DFT results

Within DFT (PBEsol), Fe₃Co₃Si₂ in #160 is found to have a total magnetic moment of 10.50 μB/formula unit.
Ca₂Sc₂N₃ in #166 was studied in DFT (r2SCAN), where its total magnetic moment equals 0.00 μB/formula unit.
BaVNiP₂ in #119 was studied in PBEsol+SOC, where its total magnetic moment equals 0.97 μB/formula unit.
Within r2SCAN+U, ZnFeO₃ in #2 is found to have a total magnetic moment of 0.00 μB/formula unit.
Hf₅NbC₆ in #12 was studied in DFT (r2SCAN), where its total magnetic moment equals 0.00 μB/formula unit.
Ag₃BiSe₄ in #12 was studied in DFT (r2SCAN), where its total magnetic moment equals 0.00 μB/formula unit.
MnCo in #166 was studied in DFT (r2SCAN), where its total magnetic moment equals 0.00 μB/formula unit.
Within r2SCAN+U, Ca4CoO5 in R-3m is found to have a total magnetic moment of 0.00 μB/formula unit.
Within DFT (r2SCAN), SmTa₂₆C₂₇ in #8 (remark: 4f moments left out) is found to have a total magnetic moment of 0.00 μB/formula unit.
VIrCoAl in F-43m was studied in DFT-LDA, where its total magnetic moment equals 1.96 μB/formula unit.
Ru₇Al₂ in #164 was studied in BEEF-vdW (remark: another spin order may be lower), where its total magnetic moment equals 1.71 μB/formula unit.
Ag₂SiS₃ in #36 was studied in r2SCANh, where its total magnetic moment equals 0.00 μB/formula unit.
Within r2SCAN+rVV10, CrB-type YCo is found to have a total magnetic moment of 0.00 μB/formula unit.
Within DFT (r2SCAN), ThPoO₄ in #88 is found to have a total magnetic moment of 0.00 μB/formula unit.
ReZn in #187 was studied in DFT (r2SCAN), where its total magnetic moment equals 0.00 μB/formula unit.
Within DFT (r2SCAN), LiCo2As2 in I4/mmm is found to have a total magnetic moment of 0.00 μB/formula unit.
Within DFT (r2SCAN), TiGe₃ in #15 is found to have a total magnetic moment of 0.00 μB/formula unit.
Within DFT (r2SCAN), sternbergite (AgFe₂S₃) in #64 is found to have a total magnetic moment of 0.00 μB/formula unit.
Within DFT (r2SCAN), Hf₂GeO₂ in #2 is found to have a total magnetic moment of 0.00 μB/formula unit.
Within hybrid DFT (HSE06), RbAuO₂ in #63 is found to have a total magnetic moment of 0.00 μB/formula unit.
CoNi₂B in #63 was studied in DFT (PBEsol), where its total magnetic moment equals 1.34 μB/formula unit.
Mo2Re2S3Te5 in P3m1 was studied in rVV10, where its total magnetic moment equals 0.31 μB/formula unit.
Within DFT (r2SCAN), Ca₇Tl₃N₂ in #65 is found to have a total magnetic moment of 0.00 μB/formula unit.
NbFe₂Co₈ in #12 was studied in DFT (r2SCAN) (remark: another spin order may be lower), where its total magnetic moment equals 17.13 μB/formula unit.
Within DFT (r2SCAN), Li₂Mg₂In in #127 is found to have a total magnetic moment of 0.00 μB/formula unit.
YAgTe₂ in #113 was studied in r2SCAN+rVV10, where its total magnetic moment equals 0.00 μB/formula unit.
Within AM05, SrPbRuFeO₆ in #216 (remark: another spin order may be lower) is found to have a total magnetic moment of 6.44 μB/formula unit.
Within AM05, TiHfTaNbO₈ in #2 (remark: another spin order may be lower) is found to have a total magnetic moment of 0.76 μB/formula unit.
Within DFT (r2SCAN), TiTcO₄ in #113 is found to have a total magnetic moment of 0.00 μB/formula unit.
Na₂C₂O₅ in #38 was studied in hybrid DFT (HSE06), where its total magnetic moment equals 0.00 μB/formula unit.
Within DFT (r2SCAN), KRh₃Bi₂ in #191 is found to have a total magnetic moment of 0.00 μB/formula unit.
LiSrSF in #129 was studied in DFT (r2SCAN), where its total magnetic moment equals 0.00 μB/formula unit.